Simulation summary

| crystal | symmetry | method | result |
|---|---|---|---|
| ScInW2N6 | Pm | r2SCAN | unit cell volume 141.5 Å³; number of formula units Z 1 |
| MgBe2Te3 | Imm2 | r2SCAN+rVV10 | unit cell volume 308.4 Å³; number of atoms in the cell 12 |
| AgIn2Sn | P4mm | PET-OMat-S (machine-learned potential) | unit cell volume 98.76 Å³; number of formula units Z 1 |
| GeAs2Se4 | R-3m | r2SCAN+rVV10 | unit cell volume (hexagonal axes) 476.3 Å³; number of atoms in the cell 21; volume per atom 22.68 Å³ |
| WTiS3Te | P3m1 | PBE+D3(BJ) | unit cell volume 115.2 Å³; number of formula units Z 1; volume per atom 19.20 Å³ |
| Cd4SeSPo2 | I-4 | r2SCAN | unit cell volume 515.9 Å³; number of formula units Z 2 |
| AgMnGeO4 | P6222 | PBE+U | unit cell volume 282.0 Å³; number of formula units Z 3 |
| Ca2RhGe | Amm2 | r2SCAN | unit cell volume 195.0 Å³; number of atoms in the cell 8 |
| Fe2AlSb | P-3m1 | r2SCAN+rVV10 | unit cell volume (Z = 18) 1215 Å³ |
| Mo2SeTe3 | Pm | LDA | unit cell volume 278.4 Å³; number of formula units Z 2 |
| Au3TlGe | Amm2 | r2SCAN | unit cell volume 447.0 Å³; number of atoms in the cell 20 |
| InAl3As4 | Cc | MACE-MPA-0+D3(BJ) (machine-learned potential) | unit cell volume 768.1 Å³; number of formula units Z 4; volume per atom 24.00 Å³ |
| Hg3S2Se | I-4m2 | PET-MAD-S 1.6 (machine-learned potential) | unit cell volume (Z = 2) 327.9 Å³; volume per atom 27.33 Å³ |
| Zr3ZnN | Pm-3m | HISS+SOC | unit cell volume 86.23 Å³; number of atoms in the cell 5 |
| BeInAlSe2S2 | C2 | r2SCAN+rVV10 | unit cell volume 311.2 Å³; number of atoms in the cell 14 |
| Mo5N4 | P-31m | r2SCAN | unit cell volume (54 atoms) 610.2 Å³; volume per atom 11.30 Å³ |
| AgCd2AlTe4 | I-42m | PET-OMAD-S (machine-learned potential) | unit cell volume (16 atoms) 513.3 Å³ |
| B7As3Sb4 | R3 | PBEsol | unit cell volume (hexagonal axes, Z = 3) 670.9 Å³ |
| WAs | P63mc | PET-OMAD-S (machine-learned potential) | unit cell volume (Z = 2) 67.48 Å³ |
| Sr3CaGe2S8 | C2 | r2SCAN | unit cell volume 761.5 Å³; number of atoms in the cell 28; volume per atom 27.20 Å³ |
| LaPdAs2 | P4/nmm | r2SCAN | unit cell volume (Z = 2) 175.4 Å³ |
| Cs2AgAuCl2F4 | Fmmm | r2SCAN | unit cell volume (40 atoms) 919.3 Å³ |
| Sn5MgO6 | P4mm | PBE+D3(BJ) | unit cell volume (12 atoms) 208.0 Å³; volume per atom 17.34 Å³ |
| MnCrGaO4 | Imma | PBE+U | unit cell volume 320.0 Å³; number of formula units Z 4 |
| MoCrSb4 | P2/m | PBEsol | unit cell volume (Z = 1) 134.8 Å³ |
| Sc2In2AlN5 | R-3m | HSE06 | unit cell volume (hexagonal axes) 334.7 Å³; number of formula units Z 3; volume per atom 11.16 Å³ |
| K3Be2ZnAs3 | P-62m | r2SCAN+rVV10 | unit cell volume 211.5 Å³; number of formula units Z 1 |
| PtCuSn2 | P-3m1 | PET-OMAD-S (machine-learned potential) | unit cell volume 76.96 Å³; number of formula units Z 1; volume per atom 19.24 Å³ |
| Cs3AuBr2 | Immm | PET-OMat-S (machine-learned potential) | unit cell volume 610.2 Å³; number of formula units Z 2 |
| Zr7GeMo16O64 | C2/m | rev-vdW-DF2 | unit cell volume 2800 Å³; number of atoms in the cell 176 |
| TiO2 | C2/m | r2SCANh | unit cell volume (Z = 12) 490.3 Å³; volume per atom 13.62 Å³ |
| Ca2LuS3 | P-3m1 | LDA | unit cell volume 121.4 Å³; number of formula units Z 1; volume per atom 20.23 Å³ |